Simulation summary

CaLa2Se4 in P2/m, no. 10 (at 600 kelvin) was studied in r²SCAN+rVV10, where its heat-carrier mean free path (median) equals 11 nm, its median group speed of heat-conducting phonon modes equals 1.8 km s⁻¹ and its thermal-conductivity-weighted median phonon lifetime equals 6.1 ps.
AgGeF6 in P-1, no. 2 (at 300 kelvin) was studied in DFT-r2SCAN, where its heat-carrier mean free path (median) equals 12 nm, its median group speed of heat-conducting phonon modes equals 2.4 km s⁻¹ and its thermal-conductivity-weighted median phonon lifetime equals 4.9 ps.
Ti2Ni2AlSb in I-42d (at 600 K) was studied in DFT-r2SCAN, where its heat-carrier mean free path (median) equals 42 nm, its median group speed of heat-conducting phonon modes equals 3.5 km s⁻¹ and its thermal-conductivity-weighted median phonon lifetime equals 9.4 ps.
BaMn2FeSi2O9 in C2, no. 5 (at 300 kelvin) was studied in r²SCAN+U, where its heat-carrier mean free path (median) equals 3.9 nm, its median group speed of heat-conducting phonon modes equals 2.5 km s⁻¹ and its thermal-conductivity-weighted median phonon lifetime equals 1.7 ps.
TaPt3 in Pmmn, no. 59 (at 600 kelvin) was studied in DFT-r2SCAN, where its heat-carrier mean free path (median) equals 5.3 nm, its median group speed of heat-conducting phonon modes equals 1.7 km s⁻¹ and its thermal-conductivity-weighted median phonon lifetime equals 3.9 ps.
Within DFT-r2SCAN, BaBiAsO6 in P312, no. 149 (at 600 kelvin) is found to have a heat-carrier mean free path (median) of 11 nm, a median group speed of heat-conducting phonon modes of 2.4 km s⁻¹ and a thermal-conductivity-weighted median phonon lifetime of 5.4 ps.
Within r²SCAN+rVV10, Ba2TiS4 in Pnma, no. 62 (at 300 kelvin) is found to have a heat-carrier mean free path (median) of 3.7 nm, a median group speed of heat-conducting phonon modes of 1.8 km s⁻¹ and a thermal-conductivity-weighted median phonon lifetime of 2.0 ps.
Within DFT-r2SCAN, InAl4S7 in Pmn21 (at 600 K) is found to have a heat-carrier mean free path (median) of 39 nm, a median group speed of heat-conducting phonon modes of 2.1 km s⁻¹ and a thermal-conductivity-weighted median phonon lifetime of 16 ps.
HfCoAs in F-43m (at 600 K) was studied in DFT-r2SCAN, where its heat-carrier mean free path (median) equals 44 nm, its median group speed of heat-conducting phonon modes equals 2.7 km s⁻¹ and its thermal-conductivity-weighted median phonon lifetime equals 15 ps.
Within DFT-r2SCAN, Th3P4 (thorium(IV) phosphide) in I-43d, no. 220 (at 300 kelvin) is found to have a heat-carrier mean free path (median) of 37 nm, a median group speed of heat-conducting phonon modes of 2.2 km s⁻¹ and a thermal-conductivity-weighted median phonon lifetime of 19 ps.
Within DFT-r2SCAN, TbBS3 in Pna21, no. 33 (at 600 kelvin) is found to have a heat-carrier mean free path (median) of 17 nm, a median group speed of heat-conducting phonon modes of 2.6 km s⁻¹ and a thermal-conductivity-weighted median phonon lifetime of 5.2 ps.
YbClF in P4/nmm, no. 129 (at 300 kelvin) was studied in DFT-r2SCAN, where its heat-carrier mean free path (median) equals 12 nm, its median group speed of heat-conducting phonon modes equals 2.0 km s⁻¹ and its thermal-conductivity-weighted median phonon lifetime equals 6.7 ps.